Crystal; Space group; System; Method; Remark; Result
orthorhombic Ni2Pt3Rh; Cmmm; -; r²SCAN; -; "formation energy relative to the convex hull 17 meV/atom; atomization energy per atom 5.39 eV per atom; DOS at the Fermi level 1.04 per eV per atom; γ_band 14.70 mJ/(mol K²); volumetric mass density 16.3 g cm⁻³; formation enthalpy with spin-orbit coupling -0.085 eV per atom"
monoclinic IrSc8Zn2; C2/m; -; r²SCAN; -; "formation energy relative to the convex hull 39 meV/atom; atomization energy per atom 4.22 eV per atom; DOS at the Fermi level 0.61 per eV per atom; γ_band 15.7 mJ/(mol K²); volumetric mass density 4.92 g cm⁻³; formation enthalpy with spin-orbit coupling -0.375 eV per atom"
amorphous Sn72Al28 oxide; -; -; r²SCAN+rVV10; a learned potential made the glass; "vibrational entropy at 300 K 2.14 k_B per atom; vibrational zero-point energy 74.5 meV/atom"
tetragonal Cu2RuTi3; P4/mmm; -; r²SCAN; -; "formation energy relative to the convex hull 56 meV/atom; atomization energy per atom 5.01 eV per atom; DOS at the Fermi level 0.60 per eV per atom; γ_band 8.52 mJ/(mol K²); volumetric mass density 7.16 g cm⁻³"
monoclinic Cu2La4Te3; C2/m; -; r²SCAN, harmonic, at constant volume; -; molar heat capacity at constant volume at 298 K (harmonic, r²SCAN) 219.6 J/(mol K)
amorphous 70ZnO-30SiO2 (mol%); -; -; r²SCAN+rVV10; a learned potential made the glass; "vibrational entropy at 300 K 2.42 k_B per atom; vibrational zero-point energy 75.6 meV/atom"
monoclinic CuLa2Ru; P21/m; -; r²SCAN; -; "formation energy relative to the convex hull 20 meV/atom; atomization energy per atom 4.75 eV per atom; DOS at the Fermi level 0.57 per eV per atom; γ_band 5.40 mJ/(mol K²); volumetric mass density 7.61 g cm⁻³"
monoclinic Ge3La3Pd; C2/m; -; r²SCAN; -; "formation energy relative to the convex hull 10 meV/atom; atomization energy per atom 4.91 eV per atom; DOS at the Fermi level 0.31 per eV per atom; γ_band 5.18 mJ/(mol K²); volumetric mass density 6.93 g cm⁻³"
monoclinic CSi2Y6; P21/c; -; r²SCAN; -; "formation energy relative to the convex hull 16 meV/atom; atomization energy per atom 5.22 eV per atom; DOS at the Fermi level 0.61 per eV per atom; γ_band 13.05 mJ/(mol K²); volumetric mass density 4.42 g cm⁻³"
hexagonal CGaMo2; P-6m2; -; PBEsol+DMFT; -; γ 5.568 mJ/(mol K²)
cubic Ir3V; Pm-3m; -; r²SCAN; -; "mean coefficient of linear thermal expansion at T = 300 K 6.832 ×10⁻⁶ K⁻¹; Grüneisen parameter at 300 K 2.503; isobaric heat capacity at 300 K 97.44 J/(mol K); 298.15 K entropy 131.88 J/(mol K)"
tetragonal O6PbSnTi2; I4mm; -; r²SCAN; -; "isobaric heat capacity at 300 K 201.0 J/(mol K); 298.15 K entropy 236.4 J/(mol K)"
monoclinic Br2Cl3Pu2; C2/m; -; r²SCAN+U; -; "formation energy relative to the convex hull 14 meV/atom; DOS at the Fermi level 0.88 per eV per atom; γ_band 14.56 mJ/(mol K²); volumetric mass density 6.60 g cm⁻³; electronic density of states N(EF) with SO coupling 0.70 per eV per atom"
T′-La2CuO4; I4/mmm; +5.4% shear strain between [001] and [110]; PBEsol+DMFT; -; γ 2.639 mJ/(mol K²)
hexagonal Ca10Ge3Pt7; P63/mcm; -; r²SCAN; -; "formation energy relative to the convex hull 0.0 meV/atom; atomization energy per atom 4.59 eV per atom; DOS at the Fermi level 0.18 per eV per atom; γ_band 8.6 mJ/(mol K²); volumetric mass density 7.05 g cm⁻³; formation enthalpy with spin-orbit coupling -0.947 eV per atom"
amorphous Al0.62Lu0.38O1.5; -; -; r²SCAN+rVV10; a learned potential made the glass; "vibrational entropy at 300 K 2.12 k_B per atom; vibrational zero-point energy 78.3 meV/atom"
rhombohedral Al2B4N5Sb; R3; -; r²SCAN; -; "frequency of the lowest Γ-point optical mode (negative values denote imaginary frequencies) 190.6 cm-1; mean coefficient of linear thermal expansion at T = 300 K 4.831 ×10⁻⁶ K⁻¹; Grüneisen parameter at 300 K 1.006; isobaric heat capacity at 300 K 171.1 J/(mol K); 298.15 K entropy 119.03 J/(mol K)"
triclinic AgCrO8P2; P-1; -; r²SCAN+U; -; "formation energy relative to the convex hull 78 meV/atom; DOS at the Fermi level 0.05 per eV per atom; γ_band 1.3 mJ/(mol K²); volumetric mass density 3.96 g cm⁻³"
B2 AgSc; -; -; GGA-PBEsol; -; "mean coefficient of linear thermal expansion at T = 300 K 13.35 ×10⁻⁶ K⁻¹; Grüneisen parameter at 300 K 1.738; isobaric heat capacity at 300 K 50.38 J/(mol K); 298.15 K entropy 84.42 J/(mol K)"
Ca2YbSe3; P-3m1; -; r²SCAN+rVV10; -; "formation energy relative to the convex hull 6 meV/atom; atomization energy per atom 4.78 eV per atom; DOS at the Fermi level 0.30 per eV per atom; γ_band 4.26 mJ/(mol K²); volumetric mass density 5.36 g cm⁻³; formation enthalpy with spin-orbit coupling -2.306 eV per atom"
Pd3Sn with 2 of 15 Pd atoms replaced by Zn and 1 of 5 Sn atoms by Pb; -; -; r²SCAN; it fails the test of stability; "volume change relative to the constituent elements -10.9 %; formation energy relative to the pure elements -0.482 eV/atom; formation energy relative to competing phases 0.056 eV/atom"
LaCoPdAs2; P4/nmm; -; r²SCAN; -; "formation energy relative to the convex hull 0.0 meV/atom; atomization energy per atom 4.63 eV per atom; DOS at the Fermi level 0.40 per eV per atom; γ_band 4.75 mJ/(mol K²); volumetric mass density 8.44 g cm⁻³"
cubic CRh3Sc; Pm-3m; -; r²SCAN; -; "frequency of the lowest Γ-point optical mode (negative values denote imaginary frequencies) 121.9 cm-1; mean coefficient of linear thermal expansion at T = 300 K 8.178 ×10⁻⁶ K⁻¹; Grüneisen parameter at 300 K 2.109; isobaric heat capacity at 300 K 111.40 J/(mol K); 298.15 K entropy 147.85 J/(mol K)"
tetragonal Al7Ge4IrY2; P-421m; -; r²SCAN; -; "formation energy relative to the convex hull 19 meV/atom; atomization energy per atom 4.55 eV per atom; DOS at the Fermi level 0.18 per eV per atom; γ_band 6.0 mJ/(mol K²); volumetric mass density 5.30 g cm⁻³; formation enthalpy with spin-orbit coupling -0.550 eV per atom"
Y4BiSb2As; P2/m; -; r²SCAN+rVV10; -; "formation energy relative to the convex hull 33 meV/atom; atomization energy per atom 4.98 eV per atom; DOS at the Fermi level 0.11 per eV per atom; γ_band 2.00 mJ/(mol K²); volumetric mass density 6.40 g cm⁻³; formation enthalpy with spin-orbit coupling -1.411 eV per atom"
rhombohedral AsLa2P; R-3m; -; GGA-PBEsol; -; "frequency of the lowest Γ-point optical mode (negative values denote imaginary frequencies) 100.5 cm-1; mean coefficient of linear thermal expansion at T = 300 K 9.048 ×10⁻⁶ K⁻¹; Grüneisen parameter at 300 K 1.403; isobaric heat capacity at 300 K 96.92 J/(mol K); 298.15 K entropy 145.40 J/(mol K)"
hexagonal N2NbY; P63/mmc; -; r²SCAN; -; "isochoric molar heat capacity at 50 K 6.4 J/(mol K); isochoric molar heat capacity at 100 K 26.0 J/(mol K); isochoric molar heat capacity at 200 K 57.6 J/(mol K); isochoric molar heat capacity at 298 K 75.2 J/(mol K); isochoric molar heat capacity at 600 K 92.4 J/(mol K); isochoric molar heat capacity at 1000 K 96.8 J/(mol K)"
Ca3Mn2CoRu3As6; F222; on the lattice of Ca3Mn2CoRu3P6; PBEsol+DMFT; -; γ 33.30 mJ/(mol K²)
monoclinic Al3C3Hf2Nb4; C2/c; -; r²SCAN; -; "formation energy relative to the convex hull 34 meV/atom; atomization energy per atom 6.68 eV per atom; DOS at the Fermi level 0.31 per eV per atom; γ_band 8.9 mJ/(mol K²); volumetric mass density 7.74 g cm⁻³; formation enthalpy with spin-orbit coupling -0.674 eV per atom"
tetragonal IrRhW2; P4/mmm; -; PBEsol+DMFT; -; γ 4.236 mJ/(mol K²)
tetragonal Ga4Ni3Ru; P4/mmm; -; r²SCAN; -; "formation energy relative to the convex hull 44 meV/atom; atomization energy per atom 4.31 eV per atom; DOS at the Fermi level 0.37 per eV per atom; γ_band 7.04 mJ/(mol K²); volumetric mass density 9.33 g cm⁻³"
cubic Pd2Y; Fd-3m; -; PBEsol+DMFT; -; γ 2.586 mJ/(mol K²)